HSE gives the (001) face of monoclinic VAgP2O7 [P2_1/c] (terminated by 2 O over P2O, 2 O and O, from the bulk band edges) a conduction band minimum below the vacuum level of 6.67 eV.
HSE gives the (010) surface of Sr2YTaO6 [P21/c] (ending in O over O and SrO, from the bulk band edges) a conduction band minimum below the vacuum level of 1.65 eV.
r2SCAN+rVV10 gives the (010) face of monoclinic Ga2InAs3 [Cc] (terminated by InGaAs over As, from the bulk band edges) a conduction band minimum below the vacuum level of 4.43 eV.
r²SCAN gives the (10-1) surface of Pb2Ti4O9F2 [C2/m] (ending in Pb over O, from the bulk band edges) a conduction band minimum below the vacuum level of 3.26 eV.
r²SCAN gives the (110) face of orthorhombic MoO3 (molybdic oxide) [Pna2_1] (terminated by half a layer of O over half a layer of O and Mo2O3, from the bulk band edges) a conduction band minimum below the vacuum level of 5.88 eV. As measured, MoO3 (Pnma) has a surface electron affinity of 6.4 eV.
LDA gives a (001) film of RbNaMgO2 (about 9 Å thick (on the ordered crystal's own axes)) a conduction band minimum below the vacuum level of 2.22 eV.
r2SCAN+rVV10 gives the (100) face of monoclinic C14H14Cl2N4Pb [P2/c] (terminated by half a layer of Cl over half a layer of Pb, H, half a layer of Cl and C, from the bulk band edges) a conduction band minimum below the vacuum level of 4.22 eV.
HSE predicts that the (1-10) face of triclinic SnMnF4 [P-1] (terminated by half a layer of Sn2F2 over F, from the bulk band edges) has a conduction band minimum below the vacuum level of 2.35 eV.
HSE predicts that the (100) face of monoclinic NH4AsO2 (ammonium metaarsenite) [P2_1/c] (terminated by H over NH2O, from the bulk band edges) has a conduction band minimum below the vacuum level of 0.84 eV.
TASK gives a 2D sheet of monoclinic CuAlTe2 (copper aluminum telluride) [Pm] (2 layers) a conduction band minimum below the vacuum level of 2.49 eV.
r²SCAN predicts that the (001) surface of BaTi2O5 [Pnma] (ending in O over Ba, from the bulk band edges) has a conduction band minimum below the vacuum level of 3.21 eV.
HSE gives the (10-11) face of rhombohedral Zn2P2Se6 (zinc phosphorus triselenide) [R-3] (terminated by Se over Zn, from the bulk band edges) a conduction band minimum below the vacuum level of 3.79 eV.
r²SCAN predicts that the (10-11) face of rhombohedral NbCu3SeS3 [R3m] (terminated by half a layer of Cu over Se, from the bulk band edges) has a conduction band minimum below the vacuum level of 3.02 eV.
HSE predicts that a (11-20)-cut slab of IrKS2 (about 11 Å thick (on the ordered crystal's own axes)) has a conduction band minimum below the vacuum level of 2.54 eV.
HISS gives a sheet of ZnBr2 a conduction band minimum below the vacuum level of 2.88 eV.
r²SCAN predicts that the (010) face of orthorhombic CaTaO2N (calcium tantalum oxynitride) [Pmc2_1] (terminated by 2 O over O, from the bulk band edges) has a conduction band minimum below the vacuum level of 3.16 eV.